Simulation summary

r²SCAN+rVV10 gives Ga4SnO8 in C2/m a magnetic moment of 0.00 μB per formula unit. r²SCANh predicts that CuTiRuO6 in Cmmm (remark: the magnetic order is undecided) has a net magnetic moment of 0.00 μB/formula unit.